anisotropic Eliashberg theory in PBEsol gives TiOF (titanium(III) oxyfluoride) [P4/mmm, #123] a Tc (aniso. Eliashberg) of 18.2 K.

anisotropic Eliashberg theory in PBEsol gives Ti2MoGa [Fm-3m] a Tc (aniso. Eliashberg) of 0.0 K.

anisotropic Eliashberg theory in PBEsol predicts that NiAs-type titanium(II) sulfide has a Tc (aniso. Eliashberg) of 0.9 K.

anisotropic Eliashberg theory in PBEsol gives Ba2PtAu [Amm2, #38] a Tc (aniso. Eliashberg) of 0.0 K.